Task: estimate the r²SCAN+U result for monoclinic Be4Al5V3O16 (space group Pm).
Answer: bulk modulus B 227 GPa

Q: What does r²SCAN+rVV10 give for trigonal Mg4(CN2)3Cl2 (space group P-3m1)?
A: The bulk modulus B is 52 GPa.

Task: estimate the DFT-r2SCAN result for C15 HoRh2.
Answer: bulk modulus B 172 GPa

Q: What does DFT-r2SCAN give for tetragonal NbV2Ru3 (space group P4/mmm)?
A: The bulk modulus B is 252 GPa.

Q: What does r²SCAN+rVV10 give for monoclinic C10H7Cu3I2N2S (space group C2/m)?
A: The bulk modulus B is 19 GPa.

Q: What does DFT-r2SCAN give for G-phase Hf6Ni16Si7?
A: The bulk modulus B is 215 GPa.

Task: estimate the r²SCAN+rVV10 result for monoclinic C6H5O4N3 (space group P21/c).
Answer: bulk modulus B 17 GPa

Q: What does DFT-r2SCAN give for tetragonal Y2Ge2O7 (yttrium digermanate) (space group P43212)?
A: The bulk modulus B is 147 GPa.

Q: What does r²SCAN+rVV10 give for tetragonal Zr5SiSb2 (space group I4/mcm)?
A: The bulk modulus B is 126 GPa.

Task: estimate the PET-OMat-S (machine-learned potential) result for orthorhombic Sr2BeAs2 (space group Cmc21).
Answer: bulk modulus B 40 GPa

Task: estimate the DFT-PBEsol result for orthorhombic Y2Ga3 (space group Cmcm).
Answer: bulk modulus B 77 GPa

Task: estimate the DFT-PBEsol result for tetragonal ordered Ba0.5Sr0.5F2 (space group P4/mmm).
Answer: bulk modulus B 67 GPa

Task: estimate the DFT-r2SCAN result for cubic MnCo3N (space group Pm-3m).
Answer: bulk modulus B 219 GPa

Q: What does r²SCAN+rVV10 give for monoclinic KBiO2 (space group C2/c)?
A: The bulk modulus B is 38 GPa.

Q: What does DFT-r2SCAN give for YNi4Au8 (space group I4/mmm)?
A: The bulk modulus B is 142 GPa.

Task: estimate the r²SCAN+rVV10 result for C3O6N8 (space group P21212).
Answer: bulk modulus B 14 GPa

Experimentally, NiS2 (Pa-3) has a bulk modulus of 109 GPa (vaesite, linear P-V fit to 4 GPa, static compression).
Task: estimate the revPBE+D3 result for pyrite-type NiS2 (space group Pa-3) (remark: D3 may have made this false).
Answer: bulk modulus B 112 GPa

Q: What does DFT-r2SCAN give for monoclinic Mg8Pd2Si (space group C2/m)?
A: The bulk modulus B is 57 GPa.

Task: estimate the DFT-HSE06 result for monoclinic ordered BeGeP1.5Sb0.5 (space group C2).
Answer: bulk modulus B 82 GPa

Task: estimate the MACE-MPA-0 (machine-learned potential) result for YHf2 (space group R-3m).
Answer: bulk modulus B 82 GPa

Q: What does r²SCAN+rVV10 give for hexagonal Ca2SnBi2 (space group P63/mmc)?
A: The bulk modulus B is 38 GPa.

Task: estimate the DFT-r2SCAN result for Ti3ZnC2 MAX phase.
Answer: bulk modulus B 155 GPa

Q: What does DFT-HSE06 give for monoclinic NiRu3 (space group C2/m)?
A: The bulk modulus B is 317 GPa.

Task: estimate the SevenNet-0 (machine-learned potential) result for tetragonal NiAgIn4 (space group P4/mmm).
Answer: bulk modulus B 60 GPa